Computed values

## CsCd2AlTe4 [P3121]
DFT (r2SCAN) results
volume: 36.7 Å³/atom

## InMgPtRh [F-43m]
DFT (r2SCAN) results
interband ε2 (3 eV): 12
interband ε2 (5 eV): 6.4

## Ca<sub>3</sub>EuO<sub>12</sub>Ti<sub>4</sub> [Pm]
DFT (r2SCAN) results
states at the Fermi level per eV per atom of its element (Ca 3d): 0.004
states at the Fermi level per eV per atom of its element (Eu 5d): 0.013
states at the Fermi level per eV per atom of its element (Eu 4f): 1.98
states at the Fermi level per eV per atom of its element (Ti 3d): 0.19
states at the Fermi level per eV per atom of its element (O 2p): 0.007

## ordered MgSe<sub>0.5</sub>Te<sub>0.5</sub> [R-3m]
MVS results
electron effective mass: 0.28 m_e

## ordered Y<sub>3</sub>In<sub>0.75</sub>Al<sub>0.25</sub> [P4/mmm], point defect In<sub>Y</sub> (q = 0) (site 5 of 5), 32-atom supercell, elemental reference states
hybrid DFT (HSE06) results
remark: doubtful: it includes the strain energy of another functional's geometry
formation energy: -1.01 eV

## ScPt<sub>3</sub>(100)/cubic CdS(100), coincidence cell 2
r²SCAN+rVV10 with HSE06 band edges results
remark: this method failed a lab check: a barrier's change between two metals on one substrate
electron barrier: 0.542 eV
hole barrier: 1.57 eV

## BaSr<sub>2</sub> [Cmcm]
DFT (r2SCAN) results
log moment slope with log volume: -0.25
hydrostatic bulk modulus: 10.8 GPa

## OSeZr [P2<sub>1</sub>3], calculated at 300 K
DFT (r2SCAN) results
median free path (heat carriers): 49 nm
median speed (heat carriers): 2.7 km/s
median lifetime (heat carriers): 13 ps

## Cs3RbK4Cl8 [R-3m]
r²SCAN+rVV10 results
formation energy: -2.28 eV/atom

## Cd<sub>2</sub>GaLiS<sub>4</sub> [I-42m]
DFT (r2SCAN) results
electron effective mass: 0.23 m_e

## K2HgPaI6 [R3]
r²SCAN+rVV10 results
formation energy: -1.19 eV/atom

## 2H-CrSe<sub>2</sub>
r²SCAN+rVV10 results
distance to the next valence band of its spin: 0.00 eV